Computed values

According to hybrid DFT (HSE06), the (100) surface plane of BaSrTi2O6 (BST50) (space group P4/mmm, tetragonal) (Ti2O4 termination above BaSrO2, from the bulk band edges) has a CBM depth below vacuum of 4.22 eV.
At the r²SCAN+rVV10 with HSE06 band edges level, the Sb(01-12)–1L-ZrS2 interface (remark: this method failed a lab check: a barrier's change between two contacts, against spectra) shows a Φ_Bn of 0.267 eV and a Φ_Bp of 1.719 eV.
At the DFT (r2SCAN) level, O6PuTh2 (space group P-3m1, trigonal) shows an energy above the ground-state hull of 12 meV atom⁻¹, a cohesive energy per atom of 7.55 eV/atom, a mass per unit volume of 10.48 g cm⁻³ and a SOC-corrected formation energy of -3.987 eV/atom.
According to DFT (r2SCAN), the (110) surface of ScCu4In (space group F-43m) (ending in half a plane of Cu over ScCu2In) has a workfunction of 4.29 eV.